First-principles data

Compound & Symmetry & Functional & Result \\
\hline
HgSb2S4 & C2/m & r2SCAN+rVV10 & volume of the conventional unit cell 351.3 Å³; number of atoms in the cell 14; volume per atom 25.09 Å³ \\
InScO2 & C2/m & HISS & volume of the conventional unit cell (Z = 2) 119.9 Å³; volume per atom 14.99 Å³ \\
VCsN2 & Fd-3m & N12-SX & volume of the conventional unit cell 568.9 Å³; number of formula units Z 8 \\
NbSn2SiS6 & R-3m & r2SCAN+rVV10 & volume of the conventional unit cell (hexagonal axes) 673.8 Å³; number of formula units Z 3 \\
ZrAl2CaO6 & R32 & hybrid DFT (HSE06) & volume of the conventional unit cell (hexagonal axes) 293.6 Å³; number of formula units Z 3 \\
Al2CdTe4 & Pc & r2SCAN+rVV10 & volume of the conventional unit cell (14 atoms) 451.6 Å³ \\
ferroelectric NbLiO3 & R3c & DFT-PBE & volume of the conventional unit cell (hexagonal axes) 329.1 Å³; number of atoms in the cell 30 \\
TiHfSn2O6 & I4mm & DFT (r2SCAN) & volume of the conventional unit cell 273.9 Å³; number of formula units Z 2 \\
Mo3Ti2Ta & P4/mmm & hybrid DFT (HSE06) & volume of the conventional unit cell 95.24 Å³; number of formula units Z 1 \\
Pd2GeSi & Pmn21 & DFT-PBEsol & volume of the conventional unit cell 121.5 Å³; number of formula units Z 2 \\
Zn3BaO4 & P2/c & r2SCAN+rVV10 & volume of the conventional unit cell (16 atoms) 234.9 Å³; volume per atom 14.68 Å³ \\
CSi9 & I-4m2 & DFT-PBEsol & volume of the conventional unit cell 356.2 Å³; number of formula units Z 2; volume per atom 17.81 Å³ \\
Ta2La2C3 & C2/m & DFT (r2SCAN) & volume of the conventional unit cell 249.3 Å³; number of formula units Z 2; volume per atom 17.81 Å³ \\
EuBr3 & Cmcm & r2SCAN+rVV10 & volume of the conventional unit cell 471.8 Å³; number of formula units Z 4 \\
LaThCN & P4/nmm & DFT (r2SCAN) & volume of the conventional unit cell (8 atoms) 151.5 Å³ \\
AgCd2GaO4 & I-42m & DFT (r2SCAN) & volume of the conventional unit cell (Z = 2) 237.1 Å³; volume per atom 14.82 Å³ \\
Heusler AlHfNi2 & Fm-3m & B3LYP & volume of the conventional unit cell (16 atoms) 228.3 Å³; volume per atom 14.27 Å³ \\
Al2CuAgO4 & P-6m2 & DFT-PBEsol & volume of the conventional unit cell (Z = 1) 83.55 Å³ \\
SnSeS & P63mc & r2SCAN+rVV10 & volume of the conventional unit cell 148.6 Å³; number of formula units Z 2 \\
ludwigite Ni5SnO10B2 & - & r2SCAN+U & volume of the conventional unit cell (Z = 4) 700.6 Å³ \\
ScFBrI & R3m & SevenNet-l3i5+D3(BJ) (machine-learned potential) & volume of the conventional unit cell (hexagonal axes, 12 atoms) 274.2 Å³ \\
AlInZr4C2 & P-6m2 & PET-OMat-S (machine-learned potential) & volume of the conventional unit cell 143.6 Å³; number of formula units Z 1 \\
Ti5Ir7 & P-3m1 & DFT-PBEsol & volume of the conventional unit cell (12 atoms) 185.5 Å³ \\
PtHfSe4 & C2/m & r2SCAN+rVV10 & volume of the conventional unit cell (12 atoms) 286.3 Å³ \\